First-principles data

| crystal | space group | case | theory | volume [Å^3/atom] |
|---|---|---|---|---|
| In5GaAsPSb4 | Cm | +1% uniaxial strain along [100] | DFT-LDA | 30 |
| monoclinic ZrBr₂Cl₆ | C2/c | - | r²SCAN+rVV10 | 29 |